{"formula": "RuIrTe6", "sg": "P-1", "xc": "r2SCAN+rVV10", "NN Ru–Te separation [Å]": 2.62, "NN Ir–Te separation [Å]": 2.64}
{"formula": "monoclinic CdCu2GeSe2Te2", "sg": "C2, monoclinic", "case": "-0.8% (010) biaxial strain", "xc": "r2SCAN", "E_strain [meV per atom]": 0.735, "mean in-plane stress σ∥ (positive = tensile) [GPa]": -0.532}
{"formula": "rhombohedral TaRbO3 (0001) surface", "sg": "R-3, rhombohedral", "xc": "r2SCAN", "surface ionization potential [eV]": 3.90}
{"formula": "tetragonal Zn4PdY5", "sg": "P4/mmm, tetragonal", "xc": "r2SCAN", "shear modulus of elasticity [GPa]": 36.8, "E [GPa]": 93.9, "Poisson ratio": 0.28, "ρ [g/cm3]": 6.03, "bulk modulus of elasticity [GPa]": 70.1, "universal anisotropy index A^U": 0.19}
{"formula": "rhombohedral MoFe3Nb2", "sg": "R-3m, rhombohedral", "xc": "HSE06", "remark": "without LO-TO splitting", "ω_max(Γ) [cm-1]": 320}
{"formula": "F-43m BN(110) on a Fd-3m C(110) substrate", "xc": "r2SCAN+rVV10", "work of separation [J/m^2]": 7.77, "minimum distance across the interface d_min [Å]": 1.52}
{"formula": "orthorhombic Sn2MnSbSe5", "sg": "Cmc2_1, orthorhombic", "xc": "r2SCAN+rVV10", "enthalpy of formation [eV atom⁻¹]": -0.46}
{"formula": "CsTl2TiBr6", "sg": "C2/m", "xc": "r2SCAN+U+rVV10", "average volume per atom [Å³ per atom]": 36.1}
{"formula": "Hf5Pt3", "sg": "P-4m2", "case": "+2% uniaxial strain along [001]", "xc": "r2SCAN", "lowest q = 0 optical phonon frequency ν_opt (minus sign if imaginary) [cm-1]": 59.06}
{"formula": "tetragonal TaInSr2O6", "sg": "I4/m, tetragonal", "case": "tantalum-site titanium (TiTa)", "xc": "r2SCAN with HSE06 band edges", "remark": "further charges may be stable; The perfect crystal gains by a distortion that a defect or a carrier set off in another calculation, so it is probably unstable at 0 K, and these numbers are for the undistorted form", "full width at half maximum of the emission band at 300 K for electron capture at charge 0 [eV]": 0.63}
{"formula": "chalcopyrite SnBeP2", "case": "chlorine interstitial (Cl_i)", "xc": "the study of a defect (r2SCAN, against HSE06's band edges)", "energy of formation of the defect with the Fermi energy at the gap centre, in the growth limit that favours it [eV]": 3.68, "interstitial formation energy at mid-gap (elemental reference) [eV]": 1.69}
{"formula": "NaLi2CuBr4", "sg": "I-42m", "case": "Mg on Li's site", "xc": "r2SCAN+rVV10 with HSE06 band edges", "number of unpaired spins in charge state +1": 0.00, "number of unpaired spins in charge state 0": 1, "number of unpaired spins in charge state -1": 0.00}